Formula; Symmetry; Theory; Result
Zr3(AsO4)4(O2)2; P-1; r2SCAN meta-GGA; magnetic moment per formula unit 0.00 μB
ThMg2; I4/mmm, tetragonal; r2SCAN meta-GGA; magnetic moment 0.00 μB/formula unit
laurionite-type Pb(OH)Br; -; r2SCAN+rVV10; net moment per formula unit 0.00 μB
Co7Ni2; P-31m, trigonal; r2SCAN meta-GGA; total spin moment 14.2 μB/formula unit